Task: estimate the HSE result for Cs3TlV2Br9 (C2/m).
Answer: computed band gap 0.6 eV

Q: What does vdW-DF2 give for NaCrSi2O6 (C2/c)?
A: The elastic tensor component C$_{33}$ is 272 GPa, the elastic tensor component C$_{44}$ is 67.8 GPa and the elastic tensor component C$_{66}$ is 89.2 GPa.

Q: What does r2SCAN+rVV10 give for the Au(110)/monolayer BiOI contact?
A: The unrelaxed W$_{sep}$ is 0.515 J m-2, the out-of-plane spacing between the 2D layer and the electrode is 2.78 Å, the work function Φ of the contact is 5.05 eV and the vacuum level shift on adding the 2D layer is -0.659 eV.

Q: What does r²SCAN give for Mg$_3$N$_6$NbZr$_2$ (No. 12)?
A: The formation energy from the elements is -1.5 eV atom⁻¹.